Calculated properties

We ran r²SCAN+U on the actinium bismuth iron oxide AcBiFe₂O₆ (space group Imm2, no. 44) and found that its unit-cell volume is 255.6 Å³ and its number of formula units Z is 2.
We ran DFT (r2SCAN) on the potassium gold telluride KAuTe (space group Pmma, no. 51) and found that its volume of the unit cell is 204.8 Å³ and its number of formula units Z is 2.
We ran SevenNet-l3i5 (machine-learned potential) on the lead zirconium tin oxide Pb₂ZrSnO₆ (space group P4/mmm, no. 123) and found that its cell volume is 144.9 Å³, its number of atoms in the cell is 10 and its volume per atom is 14.49 Å³.
When Br₄H₄NP (space group P2₁, no. 4) is calculated with r²SCAN+D4, the cell volume (Z = 2) is 448.6 Å³.
We ran DFT-LDA on B1 CTa and found that its unit cell volume (Z = 4) is 86.00 Å³ and its volume per atom is 10.75 Å³.
We ran DFT (r2SCAN) on Co₄GeO₈ (space group F4̄3m, no. 216) and found that its unit cell volume (Z = 4) is 503.9 Å³.
When O₃S₃Si₂Sr₂ (space group Fmmm, no. 69) is calculated with SevenNet-l3i5 (machine-learned potential), the unit-cell volume (Z = 4) is 603.4 Å³.
We ran rev-vdW-DF2 on Si3N (space group Cmmm) and found that its conventional cell volume is 526.6 Å³ and its number of formula units Z is 4.
We ran DFT (r2SCAN) on Au4Cd3Zn (space group Cmmm) and found that its unit cell volume is 288.2 Å³ and its number of atoms in the cell is 16.
We ran r²SCAN+rVV10 on Y2Ni4GaGe3 (space group P-4m2) and found that its unit-cell volume is 156.0 Å³ and its number of formula units Z is 1.
We ran DFT (r2SCAN) on the platinum cadmium boride Pt₂CdB (space group P3̄m1, no. 164) (remark: doubtful: it relaxed to a cell whose proportions differ from the given one's by over 8%) and found that its conventional cell volume (Z = 1) is 59.75 Å³ and its volume per atom is 14.94 Å³.
When Hf4Zr2CN5 (space group Cm) is calculated with DFT (PBE), the cell volume (Z = 2) is 287.3 Å³.